{"formula": "BiAl3Te6", "sg": "P-1", "xc": "r2SCAN+rVV10", "cell volume [Å³]": 2039, "number of atoms in the cell": 60, "volume per atom [Å³]": 33.99}
{"formula": "GaAlPSb", "sg": "P-4m2", "xc": "PET-OMAD-S (machine-learned potential)", "cell volume [Å³]": 193.8, "number of formula units Z": 2}
{"formula": "SrGaAsO", "sg": "P63mc", "xc": "r2SCAN+rVV10", "cell volume [Å³]": 163.7, "number of formula units Z": 2, "volume per atom [Å³]": 20.46}
{"formula": "GeGaAsTe", "sg": "P3m1", "xc": "r2SCAN+D3(BJ)", "cell volume (Z = 1) [Å³]": 107.1}
{"formula": "Y2Ni2Sn3", "sg": "Cmcm", "xc": "r2SCAN meta-GGA", "cell volume (Z = 4) [Å³]": 593.0, "volume per atom [Å³]": 21.18}
{"formula": "IrRhCo2", "sg": "R-3m", "xc": "DFT (PBEsol)", "cell volume (hexagonal axes) [Å³]": 148.6, "number of formula units Z": 3}
{"formula": "WMo3C4", "sg": "Pmm2", "xc": "r2SCAN+SOC", "cell volume (8 atoms) [Å³]": 82.86}
{"formula": "matlockite-type BaFI", "sg": "P4/nmm", "xc": "rev-vdW-DF2", "cell volume [Å³]": 174.3, "number of atoms in the cell": 6, "volume per atom [Å³]": 29.05}
{"formula": "Pb3Nb2TiO9", "sg": "P-3m1", "xc": "MACE-MPA-0 (machine-learned potential)", "cell volume (15 atoms) [Å³]": 203.1}
{"formula": "Ga4N2PAs", "sg": "I-42m", "xc": "r2SCAN meta-GGA", "cell volume (16 atoms) [Å³]": 254.9}
{"formula": "U2NiAgSn2", "sg": "P-6m2", "xc": "r2SCAN meta-GGA", "cell volume (Z = 1) [Å³]": 124.8}
{"formula": "ScYAuAg", "sg": "F-43m", "xc": "DFT (PBEsol)", "cell volume [Å³]": 334.0, "number of formula units Z": 4}